ordered InAs₀.₁₂₅P₀.₈₇₅ (space group F-43m, No. 216) | QSGW with the vertex | E_g (QSGW with vertex corrections) 1.36 eV